Formula & Symmetry & Case & Method & Remark & Result \\
\hline
AlWB MAB phase & - & (170)-oriented surface & r2SCAN meta-GGA & - & surface energy 2.17 J/m2 \\
La2ZnRhO6 & P21/c & - & r2SCAN meta-GGA & - & other spins edge below the valence band top 0.15 eV; other spins edge above the conduction band bottom 1.87 eV \\
SiB4O8 & Cc & - & r2SCAN meta-GGA & - & formation energy -2.59 eV/atom \\
AuNiAgF$_{6}$ & P$\bar{3}$1c, #163 & - & r2SCAN+U & - & shear modulus 13.8 GPa; Young's modulus 38.1 GPa; Poisson ratio 0.38; density 6.19 g/cm³; hydrostatic bulk modulus 45.5 GPa; universal anisotropy index 1.4 \\
GaPt$_{2}$Mn & Fm$\bar{3}$m, #225 & - & OFR2 & - & density of states within about 0.2 eV of the Fermi level 0.479 states/eV per atom; mean Fermi velocity 6.681 10⁵ m/s; spin polarisation near the Fermi level -14.81 %; largest spin moment on one atom 3.811 μB \\
Mg$_{4}$As$_{2}$N & I4/mmm, #139 & - & PET-OMat-S (machine-learned potential) & - & formation energy -0.58 eV/atom \\
AcOBr & P4/nmm & - & r2SCAN meta-GGA & - & rms displacement along one axis at 0 K (Ac) 0.030 Å; rms displacement along one axis at 0 K (O) 0.058 Å; rms displacement along one axis at 0 K (Br) 0.048 Å \\
CuYNa$_{2}$I$_{5}$Br & P1, #1 & - & revM06 & - & calculated smallest direct gap 5.875 eV \\
Mg$_{2}$SiGePAs$_{3}$ & P1, #1 & - & mBJ & - & calculated band gap 1.85 eV \\
AlCuGe & F$\bar{4}$3m, #216 & - & r2SCAN meta-GGA & - & formation energy 0.06 eV/atom \\
Cu$_{2}$Pt$_{9}$Mn & P4/mmm, #123 & - & r2SCAN meta-GGA & - & mean Bader charge (Mn) 1.14 e; mean Bader charge (Pt) -0.24 e; mean Bader charge (Cu) 0.50 e \\
Au$_{2}$SO$_{3}$ & P2$_{1}$/c, #14 & - & SevenNet-0 (machine-learned potential) & doubtful: it relaxed to a cell whose proportions differ from the given one's by over 8% & formation energy -0.59 eV/atom \\
TaNbSi3C5 & P3m1 & at 4.5 GPa & PET-OMat-S (machine-learned potential) & - & volume 11.8 Å³/atom \\
full-Heusler InCu$_{2}$Mn & - & - & DFT-LDA & - & density of states within about 0.4 eV of the Fermi level 0.398 states/eV per atom; spin polarisation near the Fermi level -21.14 %; largest spin moment on one atom 3.459 μB \\
NiSb (10$\bar{1}$0)/Nb$_{3}$Al$_{2}$C (100) & - & - & r2SCAN+rVV10 & - & work of separation 2.39 J/m²; shortest distance across 1.85 Å; contact potential 0.65 eV \\
NaFe3O5 & Pnnm & - & r2SCAN+U & - & distance to the next valence band of its spin 0.24 eV \\
PtNiBa$_{2}$O$_{6}$ & P$\bar{3}$m1, #164 & - & r2SCAN meta-GGA & - & r2SCAN gap without the coupling 1.22 eV \\
Rh$_{3}$NiY$_{4}$ & Pmmm, #47 & - & r2SCAN meta-GGA & - & bulk modulus 108 GPa \\
Zn$_{3}$B$_{7}$O$_{13}$Cl boracite & - & - & r2SCAN meta-GGA & - & static dielectric constant 7.8 \\
Bi$_{2}$In$_{8}$Rh & Cm, #8 & - & r2SCAN meta-GGA & - & mean Bader charge (Rh) -0.95 e; mean Bader charge (In) 0.19 e; mean Bader charge (Bi) -0.27 e \\
NbHf$_{3}$N & Pm$\bar{3}$m, #221 & - & RPA@r2SCAN & - & formation energy -0.70 eV/atom \\
Cd$_{4}$MgO$_{5}$ & I4/m, #87 & uniaxial strain ∥ [100]: +1% & HSE06 hybrid DFT & - & lattice constant c 4.620 Å; density 7.352 g/cm³; mean distance to the nearest neighbour 2.231 Å; shortest distance from Mg to its first shell of neighbours 2.153 Å; longest distance from Mg to its first shell of neighbours 2.310 Å; mean transverse strain -0.325 % \\
NiSbSe & Pmn2$_{1}$, #31 & - & r2SCAN meta-GGA & - & field gradient Vzz (Ni) 2.02 ×10²¹ V/m²; field gradient's asymmetry (Ni) 0.33; quadrupole coupling size (Ni) 7.90 MHz; highest NQR line (Ni) 4.02 MHz; field gradient Vzz (Sb) 28.4 ×10²¹ V/m²; field gradient's asymmetry (Sb) 0.16 \\
Nb$_{2}$Ta$_{5}$ & I4/mmm, #139 & -3% (001) biaxial strain & r2SCAN meta-GGA & - & strain normal to the (001) plane 3.715 % \\